RhIrB [Fdd2] was studied in r2SCAN, where its N(E$_{F}$) equals 0.89 per eV per atom. orthorhombic Ge$_{4}$Sr$_{3}$Zn$_{4}$ [No. 71] was studied in r2SCAN, where its N(E$_{F}$) equals 0.26 per eV per atom. orthorhombic Al$_{2}$NiSc [No. 63] was studied in r2SCAN, where its N(E$_{F}$) equals 0.40 per eV per atom. Within r2SCAN, rhombohedral Cr2Se3 [R-3] is found to have a N(E$_{F}$) of 0.031 per eV per atom. orthorhombic NiSeTe [No. 31] was studied in r2SCAN, where its N(E$_{F}$) equals 0.073 per eV per atom. orthorhombic BaGa$_{2}$Rh [No. 63] was studied in r2SCAN, where its N(E$_{F}$) equals 0.51 per eV per atom. cubic Au$_{7}$Pd [No. 225] was studied in r2SCAN, where its N(E$_{F}$) equals 0.28 per eV per atom. VMoNi6 [Pmm2] was studied in r2SCAN, where its N(E$_{F}$) equals 0.75 per eV per atom.